BiMg2FeO6 [R3, #146]
functional: HSE06
max. abs. magnetic moment per Fe atom (within atomic spheres): 4.01 μB
max. abs. magnetic moment per O atom (within atomic spheres): 0.11 μB

LiAl7 [P4/mmm, #123]
functional: r2SCAN with the coupling to phonons
electronic heat capacity coefficient calculated with r2SCAN, after any correction for spin-orbit interaction: 10.11 mJ/(mol K²)

Y2CrPt4Ge3 [P-4m2, #115]
functional: HSE06
calculated E_g: 0.00 eV

HfO2, F_i migration, monoclinic, q = -1
functional: r2SCAN
remark: this method missed its lab check
migration barrier in the (1 0 0) plane: 1.52 eV

Fe3GaAl2 [P4/mmm], -1.2% biaxial strain in the (001) plane
functional: PBEsol
lowest zone-centre optic mode frequency (negative when imaginary): 160.7 cm^-1

Ge4C [R3m], +3% biaxial strain in the (0001) plane
functional: PBEsol
lowest zone-centre optic mode frequency (negative when imaginary): 49.40 cm^-1

ScZrN2 [R-3m], (10-14) surface
functional: r2SCAN
remark: on (10−14), O next to Zr, H to N and Zr
r2SCAN H2O* dissociation barrier: 0.11 eV
transition-state (TS) energy for H2O splitting at the r2SCAN level: -0.513 eV

monoclinic ZrO2, Mg_Zr–Ca_Zr complex
functional: HSE06
remark: the host may rearrange around Ca_Zr–Mg_Zr(-2)
metastable trap level E_t − E_v (2−/3−): 2.27 eV
metastable trap depth E_c − E_t (2−/3−): 2.94 eV

YZrIn2 [P4/mmm, #123]
functional: r2SCAN
EFG tensor eigenvalue V_zz for Y: -0.18 ×10²¹ V/m²
asymmetry parameter of the electric field gradient at Y: 0.00
EFG tensor eigenvalue V_zz for Zr: 4.89 ×10²¹ V/m²
asymmetry parameter of the electric field gradient at Zr: 0.00
magnitude of C_Q(Zr): 20.8 MHz
highest nuclear quadrupole resonance frequency of zirconium: 6.24 MHz

AgGeTeO6 [C2/c]
functional: HSE06
max. abs. magnetic moment per Ag atom (within atomic spheres): 0.56 μB

RbAc2AgS4 [Cmcm, #63]
functional: r2SCAN+rVV10
energy above the convex hull: 19 meV atom⁻¹
cohesive energy per atom: 4.91 eV per atom
D_calc: 5.49 g/cc
ΔE_f with SOC: -1.913 eV per atom

VN(110) surface [I41md, #109], thickness t = 7.5 Å
functional: HSE06
calculated E_g: 0.75 eV
expt.: bulk VN (NaCl type, Fm-3m): band gap 0 eV (a metal, no gap)

C8H6N2O2S4 [P-1, #2]
functional: r2SCAN+D3(BJ)-ATM
calculated E_g: 1.32 eV

La3Cu2Ag [P4/mmm]
functional: r2SCAN
λ_dip (reflectance): 560 nm
dip reflectivity R_dip: 47 %

Ba2Si3O8 [P21/c, #14], F_O center, 4e (0.23, 0.23, 0.48)
functional: r2SCAN with HSE06 band edges
ZPL energy for hole capture by the -1 charge state: 4.48 eV
relaxation energy E_rel (hole capture, initial charge -1): 2.24 eV
luminescence peak if a centre of charge -1 captures a hole radiatively: 2.24 eV
PL band width W(300 K) for hole capture by the -1 state: 0.93 eV

Hf3ZrCo2 [Pmc21], Au substituting for Co (next to 5 Hf and 2 Zr), 1 in 8
functional: optB88-vdW
remark: doubtful: it includes the strain energy of another functional's geometry
energy of substitution: 0.19 eV